Computed values

Task: estimate the r²SCAN+rVV10 result for KTlReCl6 [P-31c].
Answer: magnitude of C_Q(Cl) 30.1 MHz and frequency of the uppermost Cl NQR line 15.1 MHz

Task: estimate the r2SCAN meta-GGA result for CsSbO2 [C2/c] (300 K).
Answer: frequency at 50% cumulative lattice thermal conductivity 43 1/cm and frequency at 90% cumulative lattice thermal conductivity 329 1/cm

Q: What does r²SCAN+SOC give for electrons in BaGe [Cmcm] (remark: The undoped crystal's own electrons and holes change the coefficient by 10 μV/K or more up to 10²¹ per cm³ at 300 K, up to 10²¹ at 600 K and up to 10²¹ at 900 K, and the second set's often at heavier doping and lower temperature too. Those values hang on the overlap, and on giving electrons and holes the same relaxation time. r2SCAN can close a real gap. HSE06 gives these bands no gap)?
A: The peak thermoelectric power factor per relaxation time at 300 K is 3.0 ×10¹⁰ W/(m K² s), the peak thermoelectric power factor per relaxation time at 600 K is 12 ×10¹⁰ W/(m K² s) and the peak thermoelectric power factor per relaxation time at 900 K is 21 ×10¹⁰ W/(m K² s).

Task: estimate the HSE06 hybrid DFT result for Pt5GaP [P4/mmm] (uniaxial strain ∥ [110]: -3%).
Answer: lowest Γ-point phonon frequency excluding acoustic modes (imaginary reported as negative) 60.51 1/cm

Q: What does r²SCAN+rVV10 give for Li2Ca2SbAs [Pmc21]?
A: The atomic volume is 22 Å³/atom.

Task: estimate the r²SCANh result for Cd2Zn2STe3 [Pmm2].
Answer: theoretical direct gap E_g,dir 1.658 eV

Task: estimate the r²SCAN+rVV10 result for C16H17NO5S [P-1].
Answer: m_e* (DOS) 13 m_e, conduction band effective density of states N_c at 300 K 1.2e+21 per cm³, ΔE to next CB 0.11 eV, effective hole mass 11 m_e, m_h* (DOS) 7.3 m_e and N_V (300 K) 4.9e+20 per cm³

Task: estimate the r²SCAN+rVV10 result for PuBr2Cl5 [C2/m].
Answer: hole mass parallel to the c-axis 1.3 m_e

Task: estimate the r²SCAN+U result for FeAs3O9 [Cc].
Answer: elastic stiffness constant C11 96.9 GPa, elastic stiffness constant C12 43.8 GPa, elastic stiffness constant C13 20.5 GPa, elastic stiffness constant C22 106 GPa, elastic stiffness constant C23 30.6 GPa and elastic stiffness constant C33 67.5 GPa

Task: estimate the r²SCAN+rVV10 result for 1L BiOI in contact with IrTe2.
Answer: equilibrium interlayer distance d_eq 3.674 angstrom and contact work function 5.139 eV

Task: estimate the r²SCAN+rVV10 result for Sr17Ta10S42 [P1].
Answer: tantalum 5d occupation number per atom 3.6, sulfur 3p occupation number per atom 4.9 and mean energy of the filled sulfur 3p states measured from the valence band edge -1.94 eV

Task: estimate the HSE06 hybrid DFT result for Ti5O9 [P1].
Answer: ion-clamped dielectric constant 6.53, refraction index 2.56, birefringence 0.315, reflectance R (hν < E_g) 0.191 and electronic dipole polarizability 23.2 Å³ per formula unit

Q: What does DFT-LDA give for the (10-10) surface of ScAgSe2 [P-3m1] (film thickness 10.0 Å) (remark: doubtful: it includes the strain energy of another functional's geometry)?
A: The surface energy γ is 0.7 J m⁻².

Q: What does r²SCAN+rVV10 and HSE06 give for BaMn2Sb2 [I4/mmm]?
A: The wavenumber of the highest-lying longitudinal polar phonon is 212 1/cm.

Task: estimate the r²SCAN+U result for AgFeZr2F11 [C2/m].
Answer: energy above the convex hull 43 meV per atom and ρ 4.10 g/cm³

Task: estimate the r2SCAN meta-GGA result for VCoAs [F-43m].
Answer: shear elastic modulus 71 GPa and Young's modulus E 186 GPa